Simulation summary

L12 NiFe3 (Pm-3m, cubic) was studied in DFT-PBEsol, where its conventional cell volume (Z = 1) equals 42.04 Å³. In5CoY (P4/mmm, tetragonal) was studied in DFT-PBEsol, where its conventional cell volume equals 149.3 Å³ and its number of atoms in the cell equals 7.